First-principles data

Within hybrid DFT (HSE06), NaCa4F10 (#12) is found to have a calculated E_gap of 2.8 eV.
Within r2SCAN with HSE06 band edges, Cu2ZnGeSe2S2 (Pmn21) is found to have a p-type doping limit above the VBM of 0.12 eV and an EC − EF at the n-type dopability limit of 0.72 eV.
Within DFT (r2SCAN), Co3Sn2Se2 (R-3m) (remark: metallic, and in good metals electrons carry most of the heat) is found to have a bulk modulus divided by modulus of rigidity of 1.95, a longitudinal sound velocity vL of 4.59 km s⁻¹, a speed of sound (transverse waves) of 2.53 km s⁻¹, a mean sound speed of 2.82 km s⁻¹, a Debye temperature (ΘD) of 330 K and a minimum phonon thermal conductivity of 0.83 W/(m·K).
Y2Fe2Si2C (C2/m) was studied in DFT (r2SCAN) (remark: With all its spins parallel, the crystal lies 48 meV per spin above this order in r2SCAN, which is far less than in the model. So its spins don't follow the model, and none of these values can be relied on), where its TCW equals -769 K.
Within r2SCAN+rVV10 shifted to the HSE06 gap, Rb2PuBr4Cl2 (#12) is found to have a calculated absorption threshold measured from the band-gap energy of 0.03 eV, an E_onset (direct absorption, α = 10/μm) of 3.28 eV, an α_dir(589 nm) of 0.00 per μm and a theoretical maximum power conversion efficiency of a 0.5 μm thick solar cell from direct absorption of 10.4 %.
Sc11Ir4Al9 (Cmmm) was studied in DFT (r2SCAN), where its free-carrier plasma frequency equals 2.68 eV, its rms band velocity at the Fermi level equals 3.46 ×10⁵ m/s, its interconnect figure of merit ρλ equals 27.3 ×10⁻¹⁶ Ω m², its ωp,min equals 1.62 eV, its maximum plasma energy ħω_p equals 3.78 eV and its resistivity–mean free path product along the best axis equals 16.7 ×10⁻¹⁶ Ω m².
Within DFT (r2SCAN), hexagonal diamond Sn (P63/mmc) (no spin) is found to have a calculated E_gap of 0.0 eV. In the lab, Sn (α, Fd-3m) shows a band gap of 0.0 eV (300 K).
InCrFCl2 (#123) (120° magnetic spiral) was studied in DFT (LDA), where its largest local magnetic moment (spin contribution) equals 2.920 μ_B and its magnetic energy difference ΔE vs. the FM-start calculation equals -6.283 meV per Cr atom.